With DFT (r2SCAN), we obtain for Ga$_2$FeTe$_4$ (P$\bar{4}$2m) (remark: not the ground state) a volume of 31 Å³ per atom.

With PET-OMat-S (machine-learned potential), we obtain for Pd$_5$Mg (Cmmm) (pressure: 4.5 GPa) a volume of 15 Å³ per atom.

Calculations on Ga$_2$AgCuPo$_2$Se$_2$ (C2) with r2SCAN+rVV10 yield a volume of 27 Å³ per atom.

With DFT (PBEsol), we obtain for MoN$_2$ (molybdenum dinitride) (P$\bar{6}$m2) a volume of 9 Å³ per atom.